Crystal  Symmetry  Theory  E$_f$ [eV per atom]  lab value
S4N4  I-4m2  r2SCAN+D4  0.59  S4N4 (monoclinic, P21/c): formation enthalpy = 460 kJ/mol (298 K)